r2SCAN+rVV10 shifted to the HSE06 gap run on SnSb2F8 in C2/m, No. 12 finished: refractive index at long wavelengths = 1.75, electronic permittivity = 3.05, refractive index at 589 nm = 1.78, birefringence at long wavelengths = 0.090, birefringence at 589 nm = 0.098, Abbe number = 27
DD-RSH-CAM run on Sr6Sc2Al4O15 in C2, No. 5, strontium vacancy, 4c site (0.16, 0.55, 0.97) finished: transition level above valence band (+2/0) = 1.80 eV, transition level below conduction band (+2/0) = 5.66 eV, transition level above valence band (0/-2) = 2.36 eV, transition level below conduction band (0/-2) = 5.10 eV
r2SCAN run on Ag6SnF12 in R-3 finished: magnetisation = 0.081 T, spin polarisation at Fermi level = -100 %
r2SCAN run on ScTa2Ru in Immm finished: states at the Fermi level = 0.70 per eV per atom
r2SCAN run on CsTiS2 in I-4m2, (114) surface finished: surface energy = 0.17 J/m²
PBEsol run on ordered Ta0.5Nb2.5Ru in I4/mmm, No. 139 finished: volume = 16.5 Å³ per atom
r2SCAN+rVV10 run on KPo4Te3 in R-3m, No. 166 (remark: the magnetic order is undecided) finished: largest atomic moment = 0.25 μB, magnetisation = 0.04 T, size of the spin polarisation at Fermi level = 88 %, lead of parallel spins over the best other order = 1 meV per magnetic atom
HSE06 run on rutile SnO2 in P42/mnm, Al on Sn's site next to Ga on Sn's site (remark: the host may rearrange around Al_Sn–Ga_Sn(+1); a lower state of Al_Sn–Ga_Sn(+1) may be missing) finished: binding energy (positive if they attract) (Al_Sn(0) + Ga_Sn(+1) → Al_Sn–Ga_Sn(+1)) = 1.18 eV
PBEsol run on ZnHfN2 in P3m1 finished: lowest optical phonon at the zone centre (negative if imaginary) = 87.73 cm⁻¹
r2SCAN, intrinsic part, bands filled at 300 K run on Ta3GaC in Pm-3m, No. 221 (remark: without its moments) finished: spin Hall conductivity in r2SCAN = -1235 ħ/e S/cm, spin Hall conductivity in r2SCAN with the spin along its own flow = 0 ħ/e S/cm
r2SCAN+U run on Mn3Sn(PO4)6 in P1, No. 1 finished: net magnetic moment = 0.00 μB per atom
PBEsol run on ZrAu2Ga in I4/mmm, No. 139 finished: formation energy = -0.49 eV per atom
AM05 run on Pb2CGe in R3m, +1.5% uniaxial strain along [0001] finished: density of states within about 0.2 eV of the Fermi level = 0.263 states/eV per atom, mean Fermi velocity = 5.662 10⁵ m/s
r2SCAN run on Y10Ge3Sb3 in P-62m finished: electrons per atom (filled shells, Y 4d) = 2.1, band centre from the Fermi level (filled shells, Y 4d) = -1.95 eV, electrons per atom (filled shells, Ge 4s) = 1.4, band centre from the Fermi level (filled shells, Ge 4s) = -8.43 eV, electrons per atom (filled shells, Ge 4p) = 3.2, band centre from the Fermi level (filled shells, Ge 4p) = -2.21 eV
r2SCAN+U run on FeF3 in P6/mmm finished: hole mass (in the ab plane) = 4.2 m_e, hole mass (along c) = 6.5 m_e
r2SCAN run on La2ScCrS6 in P21/c, No. 14, (010) surface plane, top layer S, then S and La finished: surface energy = 0.76 J/m²
r2SCAN run on In7Sb2 in P-31m (remark: doubtful) finished: density of states within about 0.2 eV of the Fermi level = 0.446 states/eV per atom
r2SCAN+U run on PbMoF5 in C2/c, No. 15 finished: energy above hull = 26 meV/atom, density = 5.34 g/cm³, formation energy with spin-orbit coupling = -2.617 eV/atom
r2SCAN+U+rVV10 run on CrSn2O6 in P-31m finished: volume = 11.0 Å³ per atom
r2SCAN+rVV10 run on Ag(100)/Ca4Al6O13(100) interface finished: shortest distance across = 2.32 Å, interface dipole = 2.19 eV
HSE06 run on NiP5O14 in P21/c, No. 14 finished: sizes of the largest moments within atomic spheres (Ni) = 1.79 μB, sizes of the largest moments within atomic spheres (O) = 0.36 μB
PBE0 run on InGaZnO4 in P2/m, Sn on Ga's site next to W on In's site, an ordered alloy (remark: Sn_Ga–W_In(+4) can rearrange into a lower defect; Sn_Ga–W_In(+4) may not be converged; W_In(+3) may not be converged) finished: binding energy (positive if they attract) (Sn_Ga(+1) + W_In(+3) → Sn_Ga–W_In(+4)) = -0.75 eV
r2SCAN+rVV10 with HSE06 band edges run on NiAl(110) on Hf-ended SrHfO3(010) (orthorhombic perovskite structure) finished: electron barrier = 2.42 eV
r2SCAN run on ordered Mg0.8Hg0.2O in C2/m, No. 12 finished: formation energy = -2.33 eV per atom
r2SCAN shifted to the HSE06 gap run on Na3TmY2S6 in C2/m, No. 12 finished: refractive index at 589 nm (perpendicular to the ab plane) = 2.21, refractive index at 589 nm (along a) = 2.34, refractive index at 589 nm (along b) = 2.34
r2SCAN+rVV10 run on Tb7NiI12 in R-3 finished: nearest neighbours (Tb–Ni) = 2.63 Å, nearest neighbours (Tb–I) = 3.06 Å
r2SCAN run on Ba5Al5Sn in P-6m2, No. 187, (10-10) surface plane, top layer 2 Ba, then 2 Al finished: work function = 2.44 eV
r2SCAN+U run on Mg3Fe3O8 in R-3m, No. 166 finished: sunlight absorbed by an opaque piece = 83 %, daylight through a 10 nm film = 89 %, width of hyperbolic range = 0.24 eV, mean interband ε2 from 800 to 2500 nm = 2.2
r2SCAN run on LaBiO2S in P3m1, No. 156 finished: shear modulus = 43.4 GPa, Young's modulus = 114 GPa, Poisson ratio = 0.32, density = 7.12 g/cm³, hydrostatic bulk modulus = 104 GPa, universal anisotropy index = 0.11
r2SCAN+rVV10 run on Sr2ZnSbN in P21/m, No. 11, evaluated at temperature T = 300 K finished: frequency below which heat is carried in 100 nm grains (50%) = 61 cm-1, frequency below which heat is carried in 100 nm grains (90%) = 112 cm-1
r2SCAN+rVV10 run on RbSbS2 in P-1, No. 2 finished: mean electron effective mass = 0.83 electron masses
r2SCAN shifted to the HSE06 gap run on Li3GdAs2 in P-3m1 finished: refractive index at long wavelengths = 3.28, electronic permittivity = 10.7, refractive index at 589 nm = 4.35, birefringence at long wavelengths = 0.026, birefringence at 589 nm = 0.964, onset of direct absorption at 1 per μm = 1.56 eV